First-principles data

| crystal | symmetry | system | functional | DFT-RPBE adsorption energy E_ad of molecularly adsorbed N2 [eV] |
|---|---|---|---|---|
| Fe2MnSi | P4_2/mmc, tetragonal | (211) surface plane | RPBE | -0.48 |